{"compound": "FrRbLuInI6", "space_group": "F-43m", "method": "r²SCAN+D4", "hole mass (harmonic mean over directions) [m_e]": 0.490, "highest zone-centre vibration of the computed cell [cm⁻¹]": 131.6}
{"compound": "TaTe3", "space_group": "P21/m", "method": "r²SCAN+rVV10", "formation energy [eV/atom]": -0.3}
{"compound": "C14H14I2N2O2Pt", "space_group": "P21/c", "method": "r²SCAN+rVV10", "volume [Å³/atom]": 11}
{"compound": "Hf7N8", "space_group": "P-1", "method": "r2SCAN", "elastic constant (C24) [GPa]": 10.7, "elastic constant (C25) [GPa]": -15.0, "elastic constant (C26) [GPa]": -28.4, "elastic constant (C34) [GPa]": -22.2, "elastic constant (C35) [GPa]": -13.1, "elastic constant (C36) [GPa]": 18.5}
{"compound": "K2CuNbS4", "space_group": "Fddd", "system": "T = 300 K", "method": "r²SCAN+rVV10", "lattice thermal conductivity within one 100 nm grain (a) [W/(m K)]": 1.5, "lattice thermal conductivity within one 100 nm grain (b) [W/(m K)]": 0.50, "lattice thermal conductivity within one 100 nm grain (c) [W/(m K)]": 0.40}
{"compound": "Ca3ZrZn4", "space_group": "P4/mmm", "method": "r2SCAN", "reflectance (450 nm) [%]": 48, "reflectance (550 nm) [%]": 48, "reflectance (633 nm) [%]": 55, "reflectance (650 nm) [%]": 57}
{"compound": "MgSiAsP", "space_group": "I212121", "method": "r2SCAN", "electron density of states mass [m_e]": 0.35, "effective density of conduction states at 300 K [per cm³]": 5.3e+18, "distance to the next conduction band [eV]": 1.04, "hole mass [m_e]": 0.49, "hole density of states mass [m_e]": 0.48, "effective density of valence states at 300 K [per cm³]": 8.3e+18}
{"compound": "Zn4TeSe3", "space_group": "R3m", "system": "(11-20) surface, ending in Zn4TeSe3 over Zn4TeSe3, from the bulk band edges", "method": "r²SCAN+rVV10", "surface electron affinity [eV]": 4.2}